DFT results

crystal, symmetry, method, remark, total spin moment per formula unit [μB]
Sn2HgBa, "Cmcm, No. 63", r²SCAN+rVV10, -, 0.00
Ru5Ta4Mg, "P4/mmm, No. 123", r2SCAN, -, 1.03
PdCo2Zr3, "P4/mmm, No. 123", r2SCAN, -, 0.00
Ga7Ag8SbO16, "P1, No. 1", r²SCANh, -, 0.00
Rb2PdSe2S4, P42/m, PBEsol, -, 0.00
PtOsNp, "Cm, No. 8", PBE, -, 3.56
Mo5W5V2, "C2/m, No. 12", r2SCAN, -, 0.00
ScGdY2S6, "C2/m, No. 12", PBEsol, another spin order may be lower, 7.0
Y4SrSi3O13, "P-3, No. 147", r2SCAN, -, 0.00
MnBaKCsBr6, "P3m1, No. 156", HSE06, another spin order may be lower, 5.0
ScMn2Si2, I4/mmm, r2SCAN, other calculations of this phase find no net moment, 4.47
Ni12RaB6, "R-3m, No. 166", r2SCAN, -, 0.00
Hf2Cu2MnF14, "P1, No. 1", r2SCAN, another spin order may be lower, 6.76
Ni12Eu2SiP6, "P-6, No. 174", PBE+U, -, 0.02
YSI, R-3m, HSE06+D3, -, 0.00
CoAl3, R-3m, PBEsol, another spin order may be lower, 0.54